formula & symmetry & system & theory & result \\
\hline
4H-carborundum & - & Cᵢ–C_Si center & HSE & transition level above valence band (+2/+1) 1.16 eV; transition level below conduction band (+2/+1) 1.98 eV; transition level above valence band (+1/0) 1.61 eV; transition level below conduction band (+1/0) 1.53 eV; transition level above valence band (0/-1) 2.68 eV; transition level below conduction band (0/-1) 0.46 eV \\
Zn₂HgMgS₄ & I4̄2m, tetragonal & Al_Mg center & HSE & transition level above valence band (+1/0) 2.65 eV; transition level below conduction band (+1/0) 0.03 eV \\